With HSE06, we obtain for HfP4S12 (space group I41/a) an electronic permittivity of 5.09, a refractive index of 2.26, a birefringence of 0.344, a reflectance below the gap of 0.149 and an electronic polarisability of 55.4 Å³ per formula unit.
Calculations on AsMnO4 (space group Cmmm) with r2SCAN+U yield a bulk over shear modulus of 1.79, a longitudinal sound speed of 7.45 km/s, a transverse sound speed of 4.21 km/s, a mean sound speed of 4.68 km/s, a Debye temperature of 645 K and a minimum lattice thermal conductivity of 1.9 W/(m K).
With r²SCAN, we obtain for CN2Ti8 (space group C2/m) a volume of 13.6 Å³/atom.
Calculations on F5Na2Ni (space group C2/c) with HSE06 yield a sizes of the largest moments within atomic spheres (Ni) of 0.86 μB.